Calculated properties

compound	symmetry	method	result
Cs2NaSb2Sn	Ibam	r2SCAN+rVV10	orbital-resolved DOS at EF for Sn 5s (eV⁻¹ per Sn atom) 0.30; orbital-resolved DOS at EF for Sn 5p (eV⁻¹ per Sn atom) 0.067; orbital-resolved DOS at EF for Sb 5s (eV⁻¹ per Sb atom) 0.004; orbital-resolved DOS at EF for Sb 5p (eV⁻¹ per Sb atom) 0.39
MgZr3O	Cmcm	DFT-r2SCAN	orbital-resolved DOS at EF for Zr 4d (eV⁻¹ per Zr atom) 0.78; orbital-resolved DOS at EF for O 2p (eV⁻¹ per O atom) 0.054
Cu4InTi3	P4/mmm	DFT-r2SCAN	orbital-resolved DOS at EF for Ti 3d (eV⁻¹ per Ti atom) 1.03; orbital-resolved DOS at EF for Cu 3d (eV⁻¹ per Cu atom) 0.11; orbital-resolved DOS at EF for In 5s (eV⁻¹ per In atom) 0.033; orbital-resolved DOS at EF for In 5p (eV⁻¹ per In atom) 0.20
NaBi	P4/mmm	r2SCAN+rVV10	orbital-resolved DOS at EF for Bi 6s (eV⁻¹ per Bi atom) 0.031; orbital-resolved DOS at EF for Bi 6p (eV⁻¹ per Bi atom) 0.59
Ca9Al4	I4/m	DFT-r2SCAN	orbital-resolved DOS at EF for Ca 3d (eV⁻¹ per Ca atom) 0.52; orbital-resolved DOS at EF for Al 3p (eV⁻¹ per Al atom) 1.16
Al4HfY	F-43m	DFT-r2SCAN	orbital-resolved DOS at EF for Y 4d (eV⁻¹ per Y atom) 0.42; orbital-resolved DOS at EF for Hf 5d (eV⁻¹ per Hf atom) 0.72; orbital-resolved DOS at EF for Al 3p (eV⁻¹ per Al atom) 0.058
BBaPd4	Pnma	DFT-r2SCAN	orbital-resolved DOS at EF for Ba 5d (eV⁻¹ per Ba atom) 0.19; orbital-resolved DOS at EF for Pd 4d (eV⁻¹ per Pd atom) 0.12; orbital-resolved DOS at EF for B 2p (eV⁻¹ per B atom) 0.27
Ba3Cu2Sr	C2/m	r2SCAN+rVV10	orbital-resolved DOS at EF for Ba 5d (eV⁻¹ per Ba atom) 0.95; orbital-resolved DOS at EF for Sr 4d (eV⁻¹ per Sr atom) 0.69; orbital-resolved DOS at EF for Cu 3d (eV⁻¹ per Cu atom) 0.050
CaF6K3	P21/c	DFT-r2SCAN	orbital-resolved DOS at EF for Ca 3d (eV⁻¹ per Ca atom) 0.029; orbital-resolved DOS at EF for F 2p (eV⁻¹ per F atom) 1.70
Ga3La2Pt4Sb	P-4m2	DFT-r2SCAN	orbital-resolved DOS at EF for Sb 5p (eV⁻¹ per Sb atom) 0.18
Cu5Ge2Sr	Immm	DFT-r2SCAN	orbital-resolved DOS at EF for Sr 4d (eV⁻¹ per Sr atom) 0.44; orbital-resolved DOS at EF for Cu 3d (eV⁻¹ per Cu atom) 0.12; orbital-resolved DOS at EF for Ge 4s (eV⁻¹ per Ge atom) 0.040; orbital-resolved DOS at EF for Ge 4p (eV⁻¹ per Ge atom) 0.56
HfNbP	Pnma	DFT-r2SCAN	orbital-resolved DOS at EF for Hf 5d (eV⁻¹ per Hf atom) 0.54; orbital-resolved DOS at EF for Nb 4d (eV⁻¹ per Nb atom) 0.61; orbital-resolved DOS at EF for P 3p (eV⁻¹ per P atom) 0.092